Cs2Te2S in Cc was studied in r²SCAN, where its electronic contribution to the dielectric constant from r2SCAN equals 6.30. rhombohedral lanthanum oxide fluoride in R$\bar{3}$m was studied in r²SCAN, where its electronic contribution to the dielectric constant from r2SCAN equals 3.41. Within r²SCAN, dirhodium trioxide(II) is found to have an electronic contribution to the dielectric constant from r2SCAN of 14.81. ScSeI in Pmmn was studied in r²SCAN, where its electronic contribution to the dielectric constant from r2SCAN equals 6.22.